Computed values

DFT-r2SCAN gives the (10-10) surface of SrInAsO (space group P63mc) (ending in half a plane of In2O2 over SrAs) a surface energy per unit area of 0.63 J/m^2.